{"compound": "ordered Ga0.2Al0.8P", "space_group": "Imm2, #44", "method": "r2SCAN + spin-orbit coupling", "intrinsic Seebeck coefficient at 900 K [uV/K]": -262}
{"compound": "WGe2", "space_group": "I4/mmm, #139", "method": "r2SCAN + spin-orbit coupling", "remark": "The undoped crystal's own electrons and holes change the coefficient by 10 μV/K or more up to 10²¹ per cm³ at 300 K, up to 10²¹ at 600 K and up to 10²¹ at 900 K, and the second set's often at heavier doping and lower temperature too. Those values, of which some even have their sign reversed, hang on the overlap, and on giving electrons and holes the same relaxation time. HSE06 gives these bands no gap", "intrinsic Seebeck coefficient at room temperature [uV/K]": -6, "intrinsic Seebeck coefficient at 600 K [uV/K]": -13, "intrinsic Seebeck coefficient at 900 K [uV/K]": -18}
{"compound": "ScInS2", "space_group": "R-3m, #166", "method": "HSE06 + spin-orbit coupling", "intrinsic Seebeck coefficient at 600 K [uV/K]": 245, "intrinsic Seebeck coefficient at 900 K [uV/K]": 146}
{"compound": "BaIn2As2", "space_group": "P2/m, #10", "method": "r2SCAN + spin-orbit coupling", "remark": "The undoped crystal's own electrons and holes change the coefficient by 10 μV/K or more up to 10¹⁸ per cm³ at 600 K and up to 10¹⁹ at 900 K, and the second set's often at heavier doping and lower temperature too. Those values hang on the gap, and on giving electrons and holes the same relaxation time. r2SCAN usually makes a gap too narrow. HSE06 gives these bands a gap of 0.67 eV", "intrinsic Seebeck coefficient at room temperature [uV/K]": -375, "intrinsic Seebeck coefficient at 600 K [uV/K]": -218, "intrinsic Seebeck coefficient at 900 K [uV/K]": -153}
{"compound": "ScCuSi", "space_group": "Pnma, #62", "method": "r2SCAN + spin-orbit coupling", "remark": "The undoped crystal's own electrons and holes change the coefficient by 10 μV/K or more up to 10²¹ per cm³ at 300 K, up to 10²¹ at 600 K and up to 10²¹ at 900 K, and the second set's often at heavier doping and lower temperature too. Those values hang on the overlap, and on giving electrons and holes the same relaxation time. r2SCAN can close a real gap. HSE06 gives these bands no gap", "Seebeck coefficient S_a of the undoped material at room temperature [uV/K]": 4, "Seebeck coefficient S_a of the undoped material at 600 K [uV/K]": 11, "Seebeck coefficient S_a of the undoped material at 900 K [uV/K]": 7, "b-axis Seebeck coefficient α_b (undoped, T = 300 K) [uV/K]": 18, "b-axis Seebeck coefficient α_b (undoped, T = 600 K) [uV/K]": 17, "b-axis Seebeck coefficient α_b (undoped, T = 900 K) [uV/K]": 16}
{"compound": "wurtzite CdO", "method": "HSE06 + spin-orbit coupling", "intrinsic Seebeck coefficient at 600 K [uV/K]": -741, "intrinsic Seebeck coefficient at 900 K [uV/K]": -488}
{"compound": "SiAsTe3", "space_group": "R-3, #148", "method": "HSE06 + spin-orbit coupling", "intrinsic Seebeck coefficient at 600 K [uV/K]": -378, "intrinsic Seebeck coefficient at 900 K [uV/K]": -166}
{"compound": "Sr2MgBiSb", "space_group": "Cmc21, #36", "method": "r2SCAN + spin-orbit coupling", "remark": "The undoped crystal's own electrons and holes change the coefficient by 10 μV/K or more up to 10¹⁸ per cm³ at 900 K, and the second set's often at heavier doping and lower temperature too. Those values hang on the gap, and on giving electrons and holes the same relaxation time. r2SCAN usually makes a gap too narrow. HSE06 gives these bands a gap of 0.88 eV", "intrinsic Seebeck coefficient at 600 K [uV/K]": -208, "intrinsic Seebeck coefficient at 900 K [uV/K]": -156}
{"compound": "BiRhO3", "space_group": "Pnma", "method": "HSE06 + spin-orbit coupling", "intrinsic Seebeck coefficient at 900 K [uV/K]": -202}
{"compound": "TeSe2", "space_group": "R-3m", "method": "HSE06 + spin-orbit coupling", "intrinsic Seebeck coefficient at room temperature [uV/K]": -258, "intrinsic Seebeck coefficient at 600 K [uV/K]": -114, "intrinsic Seebeck coefficient at 900 K [uV/K]": -67}
{"compound": "roquesite (CuInS2)", "method": "r2SCAN + spin-orbit coupling", "remark": "The undoped crystal's own electrons and holes change the coefficient by 10 μV/K or more up to 10¹⁹ per cm³ at 600 K and up to 10²⁰ at 900 K, and the second set's often at heavier doping and lower temperature too. Those values, of which some even have their sign reversed, hang on the gap, and on giving electrons and holes the same relaxation time. r2SCAN usually makes a gap too narrow. HSE06 gives these bands a gap of 1.19 eV", "Seebeck coefficient S_a of the undoped material at room temperature [uV/K]": -466, "Seebeck coefficient S_a of the undoped material at 600 K [uV/K]": -214, "Seebeck coefficient S_a of the undoped material at 900 K [uV/K]": -142, "undoped c-axis Seebeck coefficient at room temperature [uV/K]": -445, "undoped c-axis Seebeck coefficient at 600 K [uV/K]": -201, "undoped c-axis Seebeck coefficient at 900 K [uV/K]": -127}
{"compound": "In2Te2S", "space_group": "C2/m, #12", "method": "HSE06 + spin-orbit coupling", "intrinsic Seebeck coefficient at 900 K [uV/K]": -510}